Computed values

La₂CoAgC (space group P4/mmm, tetragonal)
functional: r2SCAN
field gradient Vzz (La): -29.4 ×10²¹ V/m²
field gradient's asymmetry (La): 0.19
quadrupole coupling size (La): 146 MHz
highest NQR line (La): 31.3 MHz
field gradient Vzz (Co): -8.19 ×10²¹ V/m²
field gradient's asymmetry (Co): 0.00

Ca₃Ga₃SbSi₂O₁₄ (space group P321, trigonal)
functional: r2SCAN
field gradient Vzz (Si): -2.84 ×10²¹ V/m²
field gradient's asymmetry (Si): 0.00